PBEsol predicts that perovskite GdScO₃ (+3% [100] uniaxial strain, lateral dimensions fixed) has a lowest optical phonon at the zone centre (negative if imaginary) of 76.69 cm⁻¹.
PBEsol gives Y₃Zn₂ [Cmmm] a lowest optical phonon at the zone centre (negative if imaginary) of 83.15 cm⁻¹.
As measured, unstrained GaN (hexagonal, P63mc) has a refractive index of 2.33 (at 1240 nm, at 1 eV). As measured, unstrained GaN (wurtzite, P63mc) has an electronic permittivity of 5.35 (high-frequency). PBEsol gives GaN [R3m] ((0001) plane strained biaxially by -1.6%) a lowest optical phonon at the zone centre (negative if imaginary) of 85.88 cm⁻¹, a mean electronic relative permittivity of 5.861, a long-wavelength refractive index (mean over directions) of 2.421 and a birefringence (extraordinary less ordinary index) of 0.050.
SevenNet-l3i5 (machine-learned potential) gives Ni₂SnIn [P4/mmm] a lowest optical phonon at the zone centre (negative if imaginary) of -60.68 cm⁻¹.